compound	symmetry	theory	remark	total magnetic moment [μB/formula unit]
Ca2GdOsO6	C2/m, no. 12	DFT-r2SCAN	-	0.00
europium iron garnet	Ia-3d, no. 230	PBE+U	-	13.0
Ca2Cu9Au	Imm2, no. 44	DFT-r2SCAN	-	0.00
CeTcSi2	Cmcm, no. 63	DFT-PBE	-	0.00
ZrIrZn	Cmcm, no. 63	DFT-r2SCAN	-	0.00
TiNiCo4	F-43m, no. 216	PBEsol+SOC	another spin order may be lower	5.41
Rb2CoPdF6	Fm-3m, no. 225	r2SCAN+U	-	1.0
Hf3VO8	P-4m2, no. 115	DFT-PBE	another spin order may be lower	1.00
Li3In2Se4F	P21, no. 4	DFT-r2SCAN	-	0.00
Sc3TiCu4	P4/mmm, no. 123	SOGGA	other calculations of this phase find no net moment	0.88
BaCu2Te2	I4/mmm, no. 139	DFT-r2SCAN	-	0.00
AuInAl	F-43m, no. 216	DFT-r2SCAN	-	0.00
FePtNi2	I-4m2, no. 119	DFT-PBEsol	-	4.37
Ca8CoCu7Sn8	P3m1, no. 156	DFT-r2SCAN	the magnetic order is undecided	0.00
Na2AuZn	C2/m, no. 12	DFT-r2SCAN	-	0.00
Hf4Pb2C3	P-6m2	DFT-r2SCAN	-	0.00
Pt2B	P63/mmc, no. 194	rev-vdW-DF2	-	0.00
Ba2Ti2Si3O12	P213, no. 198	DFT-r2SCAN	-	0.00
Zr2RuOs	Fm-3m	DFT-r2SCAN	-	0.00
KGeP	P63mc, no. 186	r2SCAN+rVV10	-	0.00
Zr7C4O2N2	P-3m1	DFT-r2SCAN	-	0.00
Sm3B2N4	Immm, no. 71	DFT-PBE	4f moments left out	0.00
Sc2IrO6	P42/mnm	DFT-r2SCAN	-	0.00
CaScMn2Ge2	P-3m1, no. 164	AM05	another spin order may be lower	6.72